Calculated properties

Within phonons at Γ and the response to a field (r²SCAN+rVV10), ordered Mg0.25Cd0.75Sb2 (C222, No. 21) (temperature: 300, bands: hse06, carriers: holes, doping: 19) is found to have a static dielectric constant used in AMSET of 22.7 and an effective polar-optical-phonon (POP) energy of 11 meV.

Ag2MgGeTe4 (I-42m) (temperature: 900, bands: hse06, carriers: holes, doping: 19) was studied in phonons at Γ and the response to a field (r²SCAN), where its static dielectric constant used in AMSET equals 12.4 and its effective polar-optical-phonon (POP) energy equals 22 meV.

Within phonons at Γ and the response to a field (r²SCAN+rVV10), Ag2BeSiTe4 (I-4, No. 82) is found to have a static dielectric constant used in AMSET of 10.6 and an effective polar-optical-phonon (POP) energy of 25 meV.

ZrSnO3 (R-3, No. 148) was studied in phonons at Γ and the response to a field (r²SCAN+U+rVV10), where its static dielectric constant used in AMSET equals 15.7 and its effective polar-optical-phonon (POP) energy equals 70 meV.

Within phonons at Γ and the response to a field (r²SCAN), beta-Zr2N2S is found to have a static dielectric constant used in AMSET of 21.7 and an effective polar-optical-phonon (POP) energy of 66 meV.

Within phonons at Γ and the response to a field (r²SCAN), Zn2Ge3O8 (P4332, No. 212) is found to have a static dielectric constant used in AMSET of 9.6 and an effective polar-optical-phonon (POP) energy of 74 meV.

Ba3SbBO3 (P63/mmc, No. 194) (temperature: 900, bands: hse06, carriers: holes, doping: 19) was studied in phonons at Γ and the response to a field (r²SCAN+rVV10), where its static dielectric constant used in AMSET equals 12.6 and its effective polar-optical-phonon (POP) energy equals 29 meV.

Within phonons at Γ and the response to a field (r²SCAN), Ag2HgGeSe2S2 (C2, No. 5) is found to have a static dielectric constant used in AMSET of 15.6 and an effective polar-optical-phonon (POP) energy of 14 meV.